r2SCAN+rVV10 run on VTcSe4 (Cm) finished: mean ε2 over 800–2500 nm (interband only, no Drude term) = 14